r2SCAN+U gives LiCu2BP2O10H2 (space group C2/c) an energy above the convex hull of 8 meV atom⁻¹ and a crystal density of 3.53 g cm⁻³. Measurements on LiCu2BP2O10H2 (monoclinic) find a density of 3.528 g/cm³ (single crystal, X-ray density). LDA gives C9H8ClNO3 (space group P-1) (at 1.5 GPa) (remark: doubtful) a harmonic mean of the directional hole effective masses of 4.472 mₑ. r2SCAN predicts that TaAl3Sr3Si2O14 (space group P321) has an elastic shear modulus of 57.2 GPa, a Young's modulus of 146 GPa, a transverse contraction ratio of 0.28, a crystal density of 4.55 g cm⁻³, a bulk modulus (K) of 108 GPa and a universal anisotropy of 0.12. r2SCAN+rVV10 gives Ba2LaAlSe5 (space group Cmc21) an effective hole mass parallel to b of 0.36 mₑ, a hole mass along the a-axis of 2.8 mₑ and a c-axis hole mass mh,c of 4.0 mₑ. r2SCAN+rVV10 gives Po2Se (space group P6_3mc) a polonium 6p occupation number per atom of 3.7, a polonium 6p band centre (filled states only, valence band top at zero) of -2.92 eV, a selenium 4p occupation number per atom of 4.5 and a selenium 4p band centre (filled states only, valence band top at zero) of -2.22 eV. r2SCAN+rVV10 with HSE06 band edges gives Br on Te's site in Ba2Ge2Te5 (space group Pna21) (site 4a at 0.08 0.7 0.55, in the growth that favours it most) a formation energy for EF in the middle of the band gap of 0.71 eV. r2SCAN+rVV10 gives the SnGa4Se7 (010) surface (space group Pc) a surface ionization potential of 5.73 eV. r2SCAN with HSE06 band edges gives the Cd2SeTe(001)/Hf interface (remark: this method failed a lab check: a barrier's change between two contacts on one III–V crystal; this method failed a lab check: a barrier's change between two nitrides or other such compounds on Si or Ge) a barrier height ΦBn of -0.05 eV and a barrier height ΦBp of 1.15 eV. r2SCAN predicts that Pt2TbGe2 (space group P4/nmm) has a real part of the dielectric function at 633 nm of -4.2 and an absorptive part ε2 of the complex permittivity for 633 nm light of 14. r2SCAN predicts that NbSc3Ag6SmKO12 (space group P312) has a heat of formation of -2.20 eV per atom. AMSET without the carriers' screening of phonons (r2SCAN's bands fitted to HSE06's, with spin-orbit coupling) gives Ba2SiSb2As2 (space group Fdd2) (temperature: 300, bands: hse06, carriers: electrons, doping: 19) an n-type carrier mobility at 300 K computed with AMSET of 34 cm²/(V s), an AMSET electron mobility along the second-best axis at 300 K of 45 cm²/(V s), a POP share of the total electron scattering rate at 300 K (pure crystal) of 98 %, an intrinsic electron–polar-phonon scattering rate at 300 K of 91.5 per ps, an AMSET-calculated mobility at 300 K for an electron concentration of 10¹⁹ cm⁻³ of 31 cm²/(V s) and an electrical conductivity at an electron concentration of 10¹⁹ cm⁻³ and 300 K (AMSET) of 49 S/cm. HSE06+BSE gives TaNO2F6 (space group C2/m) a binding energy E_bind of the lowest momentum-direct exciton of 3.212 eV, an excitation energy of the lowest-lying bright excitonic state of 4.163 eV and a 589 nm refractive index with excitonic contributions included of 1.609.